DFT results

## wurtzite-derived Zn₂PN₃, -1.2% uniaxial strain along [100]
HSE results
volume: 10.4 Å³/atom